First-principles data

compound	symmetry	system	theory	remark	result
Hf0.95Ti0.05O2	P21/c	random alloy	r2SCAN	-	cell volume per atom 11.4 Å³ per atom
Pr3SbO7	#63	(1 1 0) surface plane, top layer a half layer of O, then O	r2SCAN	-	average surface energy of the two slab faces 1.11 J/m^2; occupied surface-state energy referenced to the valence band top 0.66 eV; unoccupied surface-state depth (E_c − E_ss) 0.38 eV; average isotropic surface stress (positive = tensile) 1.6 N/m
ordered RhSb0.5As0.5	#11	-	r2SCAN	-	electron occupation of the 4d subshell per rhodium atom 8.4; occupied Rh 4d band center relative to the Fermi level -3.13 eV; electron occupation of the 5s subshell per antimony atom 1.6; occupied Sb 5s band center relative to the Fermi level -10.56 eV; electron occupation of the 5p subshell per antimony atom 3.1; occupied Sb 5p band center relative to the Fermi level -4.57 eV
Ti4GeC3	P63/mmc	-	r2SCAN	-	Re(ε) at 633 nm 3.9; ε_2 at 633 nm 25
LuBO3	P-62c	-	PBE0	-	calculated electronic band gap 6.53 eV
LiGaGe2N4	#121	temperature: 300	Boltzmann equation in PET-MAD, on a structure that the potential relaxed and DFT didn't	-	proportion of lattice thermal conductivity due to interband phonon tunnelling at 300 K (Boltzmann transport, machine-learned interatomic potential) 0.41 %; fraction of the scattering of heat-carrying phonons arising from four-phonon (4ph) processes at 300 K in a Boltzmann transport calculation with a machine learning interatomic potential (MLIP) 1.7 %; phonon mean free path at 50% cumulative lattice thermal conductivity at 300 K (BTE, machine-learning potential) 194.6 nm; phonon thermal conductivity along a at 300 K from the BTE with MLIP force constants 74.41 W/(m·K); κ_ph,b (300 K, MLIP + BTE) 74.41 W/(m·K); c-axis lattice thermal conductivity at 300 K from the Boltzmann transport equation with a machine-learned potential 69.38 W/(m·K)
vanadium disulfide	#187	lattice fixed to that of MoS2	rev-vdW-DF2	-	power reflection coefficient at 589 nm 41.89 %; index of refraction at 589 nm 3.363; optical extinction coefficient at a wavelength of 589 nm 2.028; index of refraction at 193 nm 1.138; optical extinction coefficient at a wavelength of 193 nm 1.598
calcium nickel nitride	#131	(1 0 2) surface plane, non-spin-polarized	r2SCAN	-	surface energy 1.54 J/m^2
Sc3PtSi3	#62	-	r2SCAN	-	elastic constant C11 239 GPa; elastic constant C12 71.3 GPa; elastic constant C13 67.1 GPa; elastic constant C22 214 GPa; elastic constant C23 94.3 GPa; elastic constant C33 236 GPa
CaB5O8(OH)·H2O	P21/c	interstitial H	r2SCAN+rVV10 with HSE06 band edges	-	(+/-) charge transition level above the VBM 4.16 eV; (+/-) charge transition level below the CBM 3.16 eV
Cu2MgI4	#111	-	r2SCAN+rVV10	-	electron effective mass 0.25 m_0
Er5(BO3)2F9	#15	-	HSE06	4f levels left out	calculated direct band gap 8.08 eV